DFT results

At the MS2 level, Rb4GeP4Se12 (space group Pca2_1) shows a cell volume of 2670 Å³ and a number of formula units Z of 4.
According to PET-OMat-S (machine-learned potential), CsRbLi2Te2 (space group P4mm) has a cell volume of 208.0 Å³ and a number of formula units Z of 1.
According to r²SCAN, DyZrPd6 (space group P4/mmm) has a cell volume of 131.9 Å³, a number of formula units Z of 1 and a volume per atom of 16.49 Å³.
According to PET-OMat-S+D3(BJ) (machine-learned potential), Sr3AsCl3 (space group Pm-3m) has a cell volume (Z = 1) of 221.5 Å³.